Simulation summary

r2SCAN+rVV10 predicts that Ba4SbS2 [Cmcm, #63] has a B/G of 1.91, a longitudinal sound velocity of 3.53 km s⁻¹, a vt of 1.96 km s⁻¹, a Debye-averaged speed of sound of 2.18 km s⁻¹, a Debye temp. of 193 K and a theoretical minimum κL of 0.36 W m⁻¹ K⁻¹.
DFT (r2SCAN) predicts that Gd2AlGe6 [C2/m, #12] (remark: metallic, and in good metals electrons carry most of the heat) has a B/G of 1.79, a longitudinal sound velocity of 4.48 km s⁻¹, a vt of 2.53 km s⁻¹, a Debye-averaged speed of sound of 2.82 km s⁻¹, a Debye temp. of 307 K and a theoretical minimum κL of 0.71 W m⁻¹ K⁻¹.
r2SCAN+U gives ZnCoTeO6 [P-31c] a B/G of 2.40, a longitudinal sound velocity of 6.27 km s⁻¹, a vt of 3.25 km s⁻¹, a Debye-averaged speed of sound of 3.63 km s⁻¹, a Debye temp. of 494 K and a theoretical minimum κL of 1.5 W m⁻¹ K⁻¹.
DFT (r2SCAN) gives Bi4MnS7 [C2/m, #12] a B/G of 1.66, a longitudinal sound velocity of 3.30 km s⁻¹, a vt of 1.91 km s⁻¹, a Debye-averaged speed of sound of 2.12 km s⁻¹, a Debye temp. of 216 K and a theoretical minimum κL of 0.47 W m⁻¹ K⁻¹.
DFT (r2SCAN) gives Ca2NiAl4Sn2 [I4/mmm, #139] (remark: metallic, and in good metals electrons carry most of the heat) a B/G of 1.57, a longitudinal sound velocity of 5.28 km s⁻¹, a vt of 3.10 km s⁻¹, a Debye-averaged speed of sound of 3.43 km s⁻¹, a Debye temp. of 370 K and a theoretical minimum κL of 0.84 W m⁻¹ K⁻¹.
DFT (r2SCAN) gives Y4Ir3 [R-3m, #166] (remark: metallic, and in good metals electrons carry most of the heat) a B/G of 2.47, a longitudinal sound velocity of 4.11 km s⁻¹, a vt of 2.11 km s⁻¹, a Debye-averaged speed of sound of 2.36 km s⁻¹, a Debye temp. of 250 K and a theoretical minimum κL of 0.58 W m⁻¹ K⁻¹.
DFT (r2SCAN) predicts that Ca4CuZn3 [Pmm2, #25] (remark: metallic, and in good metals electrons carry most of the heat) has a B/G of 2.27, a longitudinal sound velocity of 4.08 km s⁻¹, a vt of 2.15 km s⁻¹, a Debye-averaged speed of sound of 2.40 km s⁻¹, a Debye temp. of 243 K and a theoretical minimum κL of 0.54 W m⁻¹ K⁻¹.
DFT (r2SCAN) predicts that LiNdP4N8 [Pnma, #62] has a B/G of 1.59, a longitudinal sound velocity of 8.57 km s⁻¹, a vt of 5.01 km s⁻¹, a Debye-averaged speed of sound of 5.56 km s⁻¹, a Debye temp. of 739 K and a theoretical minimum κL of 2.1 W m⁻¹ K⁻¹.
DFT (r2SCAN) predicts that BaPd2In9 [P6/mmm, #191] (remark: metallic, and in good metals electrons carry most of the heat) has a B/G of 9.14, a longitudinal sound velocity of 2.86 km s⁻¹, a vt of 0.88 km s⁻¹, a Debye-averaged speed of sound of 1.01 km s⁻¹, a Debye temp. of 102 K and a theoretical minimum κL of 0.30 W m⁻¹ K⁻¹.
r2SCAN+rVV10 gives Ta2Te2Se [C2/m] (remark: metallic, and in good metals electrons carry most of the heat) a B/G of 1.53, a longitudinal sound velocity of 3.07 km s⁻¹, a vt of 1.82 km s⁻¹, a Debye-averaged speed of sound of 2.01 km s⁻¹, a Debye temp. of 205 K and a theoretical minimum κL of 0.44 W m⁻¹ K⁻¹.
DFT (r2SCAN) gives ordered Cs0.5Na0.5H [P4/nmm, #129] a B/G of 2.02, a longitudinal sound velocity of 2.84 km s⁻¹, a vt of 1.55 km s⁻¹, a Debye-averaged speed of sound of 1.73 km s⁻¹, a Debye temp. of 182 K and a theoretical minimum κL of 0.41 W m⁻¹ K⁻¹.
r2SCAN+rVV10 predicts that Nb3VTe6 [P6322] (remark: metallic, and in good metals electrons carry most of the heat) has a B/G of 1.35, a longitudinal sound velocity of 4.23 km s⁻¹, a vt of 2.58 km s⁻¹, a Debye-averaged speed of sound of 2.85 km s⁻¹, a Debye temp. of 291 K and a theoretical minimum κL of 0.62 W m⁻¹ K⁻¹.
r2SCAN+U gives InWO4 [P2_1/c, #14] a B/G of 2.26, a longitudinal sound velocity of 6.33 km s⁻¹, a vt of 3.34 km s⁻¹, a Debye-averaged speed of sound of 3.73 km s⁻¹, a Debye temp. of 484 K and a theoretical minimum κL of 1.4 W m⁻¹ K⁻¹.
DFT (r2SCAN) gives tetragonal CsN3 a B/G of 2.81, a longitudinal sound velocity of 2.81 km s⁻¹, a vt of 1.38 km s⁻¹, a Debye-averaged speed of sound of 1.55 km s⁻¹, a Debye temp. of 165 K and a theoretical minimum κL of 0.40 W m⁻¹ K⁻¹.
DFT (r2SCAN) predicts that ScW3B4 [Pmm2] (remark: metallic, and in good metals electrons carry most of the heat) has a B/G of 1.33, a longitudinal sound velocity of 6.70 km s⁻¹, a vt of 4.10 km s⁻¹, a Debye-averaged speed of sound of 4.53 km s⁻¹, a Debye temp. of 610 K and a theoretical minimum κL of 1.7 W m⁻¹ K⁻¹.
DFT (r2SCAN) predicts that AgInGa5 [P4/mmm, #123] (remark: metallic, and in good metals electrons carry most of the heat) has a B/G of 8.38, a longitudinal sound velocity of 3.03 km s⁻¹, a vt of 0.97 km s⁻¹, a Debye-averaged speed of sound of 1.11 km s⁻¹, a Debye temp. of 122 K and a theoretical minimum κL of 0.38 W m⁻¹ K⁻¹.
DFT (r2SCAN) predicts that BaCaGaGe [Amm2, #38] (remark: metallic, and in good metals electrons carry most of the heat) has a B/G of 1.40, a longitudinal sound velocity of 3.79 km s⁻¹, a vt of 2.29 km s⁻¹, a Debye-averaged speed of sound of 2.53 km s⁻¹, a Debye temp. of 241 K and a theoretical minimum κL of 0.47 W m⁻¹ K⁻¹.
DFT (r2SCAN) predicts that La3Mg7Ga4 [C2/m, #12] (remark: metallic, and in good metals electrons carry most of the heat) has a B/G of 1.51, a longitudinal sound velocity of 4.72 km s⁻¹, a vt of 2.80 km s⁻¹, a Debye-averaged speed of sound of 3.10 km s⁻¹, a Debye temp. of 321 K and a theoretical minimum κL of 0.69 W m⁻¹ K⁻¹.
DFT (r2SCAN) gives YBi3O6 [R-3, #148] a B/G of 1.63, a longitudinal sound velocity of 3.54 km s⁻¹, a vt of 2.05 km s⁻¹, a Debye-averaged speed of sound of 2.28 km s⁻¹, a Debye temp. of 262 K and a theoretical minimum κL of 0.64 W m⁻¹ K⁻¹.
r2SCAN+rVV10 predicts that K6HgSe4 [P63mc] has a B/G of 2.36, a longitudinal sound velocity of 3.11 km s⁻¹, a vt of 1.62 km s⁻¹, a Debye-averaged speed of sound of 1.81 km s⁻¹, a Debye temp. of 168 K and a theoretical minimum κL of 0.34 W m⁻¹ K⁻¹.
DFT (r2SCAN) predicts that Zr4Fe7Si6 [Im-3m, #229] (remark: metallic, and in good metals electrons carry most of the heat) has a B/G of 1.47, a longitudinal sound velocity of 6.51 km s⁻¹, a vt of 3.89 km s⁻¹, a Debye-averaged speed of sound of 4.31 km s⁻¹, a Debye temp. of 530 K and a theoretical minimum κL of 1.4 W m⁻¹ K⁻¹.
DFT (r2SCAN) predicts that Ba2Ru4Ge3As [Amm2] (remark: metallic, and in good metals electrons carry most of the heat) has a B/G of 1.42, a longitudinal sound velocity of 4.19 km s⁻¹, a vt of 2.52 km s⁻¹, a Debye-averaged speed of sound of 2.79 km s⁻¹, a Debye temp. of 300 K and a theoretical minimum κL of 0.67 W m⁻¹ K⁻¹.
DFT (r2SCAN) predicts that Ba2PdPt3 [R-3m] (remark: metallic, and in good metals electrons carry most of the heat) has a B/G of 2.80, a longitudinal sound velocity of 3.54 km s⁻¹, a vt of 1.74 km s⁻¹, a Debye-averaged speed of sound of 1.96 km s⁻¹, a Debye temp. of 210 K and a theoretical minimum κL of 0.51 W m⁻¹ K⁻¹.
r2SCAN+U gives MnAuF6 [C2/c, #15] a B/G of 2.72, a longitudinal sound velocity of 3.11 km s⁻¹, a vt of 1.54 km s⁻¹, a Debye-averaged speed of sound of 1.73 km s⁻¹, a Debye temp. of 217 K and a theoretical minimum κL of 0.61 W m⁻¹ K⁻¹.
DFT (r2SCAN) gives Sc4Co3Rh [Pmmm, #47] (remark: metallic, and in good metals electrons carry most of the heat) a B/G of 1.65, a longitudinal sound velocity of 5.74 km s⁻¹, a vt of 3.32 km s⁻¹, a Debye-averaged speed of sound of 3.69 km s⁻¹, a Debye temp. of 438 K and a theoretical minimum κL of 1.1 W m⁻¹ K⁻¹.
DFT (r2SCAN) gives Ba4Al5 [P6_3/mmc, #194] (remark: metallic, and in good metals electrons carry most of the heat) a B/G of 1.31, a longitudinal sound velocity of 3.88 km s⁻¹, a vt of 2.39 km s⁻¹, a Debye-averaged speed of sound of 2.63 km s⁻¹, a Debye temp. of 247 K and a theoretical minimum κL of 0.48 W m⁻¹ K⁻¹.
DFT (r2SCAN) gives RbAuF4 [I4/mcm] a B/G of 2.94, a longitudinal sound velocity of 2.52 km s⁻¹, a vt of 1.22 km s⁻¹, a Debye-averaged speed of sound of 1.37 km s⁻¹, a Debye temp. of 153 K and a theoretical minimum κL of 0.39 W m⁻¹ K⁻¹.
r2SCAN+rVV10 gives InSbTe3 [P2_1/m, #11] a B/G of 1.98, a longitudinal sound velocity of 2.81 km s⁻¹, a vt of 1.55 km s⁻¹, a Debye-averaged speed of sound of 1.72 km s⁻¹, a Debye temp. of 161 K and a theoretical minimum κL of 0.32 W m⁻¹ K⁻¹.
DFT (r2SCAN) gives Sc2HfZr6 [C2/m, #12] (remark: metallic, and in good metals electrons carry most of the heat) a B/G of 2.00, a longitudinal sound velocity of 4.70 km s⁻¹, a vt of 2.57 km s⁻¹, a Debye-averaged speed of sound of 2.87 km s⁻¹, a Debye temp. of 298 K and a theoretical minimum κL of 0.67 W m⁻¹ K⁻¹.
DFT (r2SCAN) predicts that K2Ni3S4 [Fddd] has a B/G of 2.41, a longitudinal sound velocity of 3.78 km s⁻¹, a vt of 1.95 km s⁻¹, a Debye-averaged speed of sound of 2.18 km s⁻¹, a Debye temp. of 236 K and a theoretical minimum κL of 0.56 W m⁻¹ K⁻¹.
DFT (r2SCAN) gives WMo2 [P-1] (remark: metallic, and in good metals electrons carry most of the heat) a B/G of 2.09, a longitudinal sound velocity of 5.98 km s⁻¹, a vt of 3.23 km s⁻¹, a Debye-averaged speed of sound of 3.61 km s⁻¹, a Debye temp. of 428 K and a theoretical minimum κL of 1.1 W m⁻¹ K⁻¹.
DFT (r2SCAN) predicts that KVOF4 [P2_1/c, #14] has a B/G of 1.90, a longitudinal sound velocity of 3.46 km s⁻¹, a vt of 1.92 km s⁻¹, a Debye-averaged speed of sound of 2.14 km s⁻¹, a Debye temp. of 262 K and a theoretical minimum κL of 0.69 W m⁻¹ K⁻¹.